DFT results

When ordered Ba0.5Ca0.5CuP [P-3m1] is calculated with r2SCAN, the interband part of Im ε(ω) at a photon energy of 3 eV is 13 and the interband part of Im ε(ω) at a photon energy of 5 eV is 6.4.
We ran r2SCAN on Zn5Ge [Cmmm] and found that its interband part of Im ε(ω) at a photon energy of 0.5 eV is 131, its interband part of Im ε(ω) at a photon energy of 0.75 eV is 74, its interband part of Im ε(ω) at a photon energy of 1 eV is 56, its interband part of Im ε(ω) at a photon energy of 1.25 eV is 45, its interband part of Im ε(ω) at a photon energy of 1.5 eV is 34 and its interband part of Im ε(ω) at a photon energy of 2 eV is 25.
We ran r2SCAN on Al3GaSr [I4mm] and found that its interband part of Im ε(ω) at a photon energy of 0.5 eV is 32, its interband part of Im ε(ω) at a photon energy of 0.75 eV is 19, its interband part of Im ε(ω) at a photon energy of 1 eV is 23, its interband part of Im ε(ω) at a photon energy of 1.25 eV is 22, its interband part of Im ε(ω) at a photon energy of 1.5 eV is 21 and its interband part of Im ε(ω) at a photon energy of 2 eV is 31.
When Pt4ZrScSi2 [Amm2] is calculated with r2SCAN, the interband part of Im ε(ω) at a photon energy of 3 eV is 18 and the interband part of Im ε(ω) at a photon energy of 5 eV is 9.7.
We ran r2SCAN on GaRuCoMn [F-43m] and found that its interband part of Im ε(ω) at a photon energy of 3 eV is 26 and its interband part of Im ε(ω) at a photon energy of 5 eV is 7.9.
When La2Ru3Ge5 [Ibam] is calculated with r2SCAN, the interband part of Im ε(ω) at a photon energy of 3 eV is 15 and the interband part of Im ε(ω) at a photon energy of 5 eV is 12.
When InCuZr [F-43m] is calculated with r2SCAN, the interband part of Im ε(ω) at a photon energy of 0.5 eV is 23, the interband part of Im ε(ω) at a photon energy of 0.75 eV is 22, the interband part of Im ε(ω) at a photon energy of 1 eV is 22, the interband part of Im ε(ω) at a photon energy of 1.25 eV is 28, the interband part of Im ε(ω) at a photon energy of 1.5 eV is 22 and the interband part of Im ε(ω) at a photon energy of 2 eV is 18.
When NiCaP2 [I-4m2] is calculated with r2SCAN, the interband part of Im ε(ω) at a photon energy of 0.5 eV is 24, the interband part of Im ε(ω) at a photon energy of 0.75 eV is 34, the interband part of Im ε(ω) at a photon energy of 1 eV is 14, the interband part of Im ε(ω) at a photon energy of 1.25 eV is 11, the interband part of Im ε(ω) at a photon energy of 1.5 eV is 11 and the interband part of Im ε(ω) at a photon energy of 2 eV is 6.4.
When Ta2Sr3O7 [I4/mmm] is calculated with r2SCAN, the interband part of Im ε(ω) at a photon energy of 3 eV is 0.31 and the interband part of Im ε(ω) at a photon energy of 5 eV is 1.1.
We ran r2SCAN on Al2NiTa3N [Fd-3m] and found that its interband part of Im ε(ω) at a photon energy of 0.5 eV is 71, its interband part of Im ε(ω) at a photon energy of 0.75 eV is 51, its interband part of Im ε(ω) at a photon energy of 1 eV is 45, its interband part of Im ε(ω) at a photon energy of 1.25 eV is 26, its interband part of Im ε(ω) at a photon energy of 1.5 eV is 20 and its interband part of Im ε(ω) at a photon energy of 2 eV is 21.
When Sn3Pd4Y [Pm] is calculated with r2SCAN, the interband part of Im ε(ω) at a photon energy of 0.5 eV is 83, the interband part of Im ε(ω) at a photon energy of 0.75 eV is 49, the interband part of Im ε(ω) at a photon energy of 1 eV is 45, the interband part of Im ε(ω) at a photon energy of 1.25 eV is 34, the interband part of Im ε(ω) at a photon energy of 1.5 eV is 25 and the interband part of Im ε(ω) at a photon energy of 2 eV is 16.
We ran r2SCAN on Sc12Ni6Bi [Im-3] and found that its interband part of Im ε(ω) at a photon energy of 3 eV is 13 and its interband part of Im ε(ω) at a photon energy of 5 eV is 7.8.
When Ir2RhLaB2 [Cmmm] is calculated with r2SCAN, the interband part of Im ε(ω) at a photon energy of 0.5 eV is 28, the interband part of Im ε(ω) at a photon energy of 0.75 eV is 26, the interband part of Im ε(ω) at a photon energy of 1 eV is 22, the interband part of Im ε(ω) at a photon energy of 1.25 eV is 19, the interband part of Im ε(ω) at a photon energy of 1.5 eV is 26 and the interband part of Im ε(ω) at a photon energy of 2 eV is 21.
We ran r2SCAN on LaLiGe2 [Pnma] and found that its interband part of Im ε(ω) at a photon energy of 3 eV is 19 and its interband part of Im ε(ω) at a photon energy of 5 eV is 7.9.
We ran r2SCAN on AlZn4Au3Ba2 [P-4m2] and found that its interband part of Im ε(ω) at a photon energy of 3 eV is 6.8 and its interband part of Im ε(ω) at a photon energy of 5 eV is 6.2.
We ran r2SCAN on Co8Si [I4/mmm] and found that its interband part of Im ε(ω) at a photon energy of 0.5 eV is 107, its interband part of Im ε(ω) at a photon energy of 0.75 eV is 60, its interband part of Im ε(ω) at a photon energy of 1 eV is 45, its interband part of Im ε(ω) at a photon energy of 1.25 eV is 32, its interband part of Im ε(ω) at a photon energy of 1.5 eV is 28 and its interband part of Im ε(ω) at a photon energy of 2 eV is 24.
When Rh2Mg9La [I41/amd] is calculated with r2SCAN, the interband part of Im ε(ω) at a photon energy of 0.5 eV is 120, the interband part of Im ε(ω) at a photon energy of 0.75 eV is 63, the interband part of Im ε(ω) at a photon energy of 1 eV is 36, the interband part of Im ε(ω) at a photon energy of 1.25 eV is 32, the interband part of Im ε(ω) at a photon energy of 1.5 eV is 23 and the interband part of Im ε(ω) at a photon energy of 2 eV is 17.
When Mg4Pd5Al [P4/mmm] is calculated with r2SCAN, the interband part of Im ε(ω) at a photon energy of 3 eV is 7.1 and the interband part of Im ε(ω) at a photon energy of 5 eV is 4.7.
We ran r2SCAN on GaNbTiN [P-6m2] and found that its interband part of Im ε(ω) at a photon energy of 0.5 eV is 26, its interband part of Im ε(ω) at a photon energy of 0.75 eV is 56, its interband part of Im ε(ω) at a photon energy of 1 eV is 35, its interband part of Im ε(ω) at a photon energy of 1.25 eV is 21, its interband part of Im ε(ω) at a photon energy of 1.5 eV is 17 and its interband part of Im ε(ω) at a photon energy of 2 eV is 20.
When Zn4Au3MgY2 [P-4m2] is calculated with r2SCAN, the interband part of Im ε(ω) at a photon energy of 3 eV is 8.9 and the interband part of Im ε(ω) at a photon energy of 5 eV is 5.8.
When Cm3CoAl3Ge2 [P-62m] is calculated with r2SCAN, the interband part of Im ε(ω) at a photon energy of 0.5 eV is 11, the interband part of Im ε(ω) at a photon energy of 0.75 eV is 9.9, the interband part of Im ε(ω) at a photon energy of 1 eV is 18, the interband part of Im ε(ω) at a photon energy of 1.25 eV is 24, the interband part of Im ε(ω) at a photon energy of 1.5 eV is 23 and the interband part of Im ε(ω) at a photon energy of 2 eV is 26.
When Mo5W2 [R-3m] is calculated with r2SCAN, the interband part of Im ε(ω) at a photon energy of 0.5 eV is 23, the interband part of Im ε(ω) at a photon energy of 0.75 eV is 23, the interband part of Im ε(ω) at a photon energy of 1 eV is 21, the interband part of Im ε(ω) at a photon energy of 1.25 eV is 19, the interband part of Im ε(ω) at a photon energy of 1.5 eV is 21 and the interband part of Im ε(ω) at a photon energy of 2 eV is 29.
When GaPdIrMg [Pmmm] is calculated with r2SCAN, the interband part of Im ε(ω) at a photon energy of 3 eV is 9.8 and the interband part of Im ε(ω) at a photon energy of 5 eV is 6.4.
When Au2Ag3Ba [P6/mmm] is calculated with r2SCAN, the interband part of Im ε(ω) at a photon energy of 0.5 eV is 49, the interband part of Im ε(ω) at a photon energy of 0.75 eV is 24, the interband part of Im ε(ω) at a photon energy of 1 eV is 14, the interband part of Im ε(ω) at a photon energy of 1.25 eV is 12, the interband part of Im ε(ω) at a photon energy of 1.5 eV is 9.9 and the interband part of Im ε(ω) at a photon energy of 2 eV is 9.0.
We ran r2SCAN on NbNi2Pt2 [C2/c] and found that its interband part of Im ε(ω) at a photon energy of 3 eV is 24 and its interband part of Im ε(ω) at a photon energy of 5 eV is 9.2.
When Hf6P2N [C2/m] is calculated with r2SCAN, the interband part of Im ε(ω) at a photon energy of 3 eV is 14 and the interband part of Im ε(ω) at a photon energy of 5 eV is 8.3.
We ran r2SCAN on Zn5Ir2Rh [I4/mmm] and found that its interband part of Im ε(ω) at a photon energy of 0.5 eV is 69, its interband part of Im ε(ω) at a photon energy of 0.75 eV is 61, its interband part of Im ε(ω) at a photon energy of 1 eV is 43, its interband part of Im ε(ω) at a photon energy of 1.25 eV is 29, its interband part of Im ε(ω) at a photon energy of 1.5 eV is 21 and its interband part of Im ε(ω) at a photon energy of 2 eV is 21.
When AlZrRu2 [Fm-3m] is calculated with r2SCAN, the interband part of Im ε(ω) at a photon energy of 3 eV is 11 and the interband part of Im ε(ω) at a photon energy of 5 eV is 15.
When ZnAg6Sr2 [P-3m1] is calculated with r2SCAN, the interband part of Im ε(ω) at a photon energy of 3 eV is 3.3 and the interband part of Im ε(ω) at a photon energy of 5 eV is 3.6.
We ran r2SCAN on Mo3Al8 [C2/m] and found that its interband part of Im ε(ω) at a photon energy of 3 eV is 20 and its interband part of Im ε(ω) at a photon energy of 5 eV is 18.
We ran r2SCAN on SnRhTa6 [Pm-3] and found that its interband part of Im ε(ω) at a photon energy of 3 eV is 17 and its interband part of Im ε(ω) at a photon energy of 5 eV is 12.
We ran r2SCAN on Rh9La2B6 [P6/mmm] and found that its interband part of Im ε(ω) at a photon energy of 0.5 eV is 44, its interband part of Im ε(ω) at a photon energy of 0.75 eV is 26, its interband part of Im ε(ω) at a photon energy of 1 eV is 20, its interband part of Im ε(ω) at a photon energy of 1.25 eV is 18, its interband part of Im ε(ω) at a photon energy of 1.5 eV is 19 and its interband part of Im ε(ω) at a photon energy of 2 eV is 17.